Calculated properties

[PBEsol+DMFT] Se3TeV2 (R3m): electronic heat capacity coefficient γ = 38.610 mJ/(mol K²)
[PBEsol+DMFT] ZrTiGe (I4/mmm): electronic heat capacity coefficient γ = 9.444 mJ/(mol K²)
[PBEsol+DMFT] AuHfNbTa (F-43m): electronic heat capacity coefficient γ = 8.748 mJ/(mol K²)
[r2SCAN meta-GGA] Ag2PdS (Cmcm): energy above hull = 38 meV/atom, cohesive energy = 3.39 eV/atom, states at Fermi level = 0.10 per eV per atom, unenhanced Sommerfeld coefficient = 0.96 mJ/(mol K²), density = 8.46 g/cm³
[PET-OMAD-S (machine-learned potential)] WC-type NNb, at 2.5 GPa: entropy at 298.15 K = 30.38 J/(mol K); vs measured: NNb (phase not stated) at ambient pressure: standard entropy 8.25 cal/(mol K) (298 K)
[r2SCAN meta-GGA] Ti3RhZn2 (P4mm): energy above hull = 68 meV/atom, cohesive energy = 4.15 eV/atom, states at Fermi level = 0.59 per eV per atom, unenhanced Sommerfeld coefficient = 8.40 mJ/(mol K²), density = 6.87 g/cm³
[r2SCAN, harmonic, at constant volume] Al24O40Zn3 (Cm): harmonic heat capacity at 298 K by r2SCAN = 1099 J/(mol K)
[r2SCAN meta-GGA] BCHfZr (P4/mmm): lowest optical phonon at the zone centre (negative if imaginary) = 169.9 cm⁻¹, mean linear thermal expansion coefficient at 300 K = 6.141 10⁻⁶/K, thermal expansion coefficient across the c axis at 300 K = 5.870 10⁻⁶/K, thermal expansion coefficient along the c axis at 300 K = 6.683 10⁻⁶/K, mean Grüneisen parameter at 300 K = 1.538, heat capacity at constant pressure at 300 K = 79.44 J/(mol K)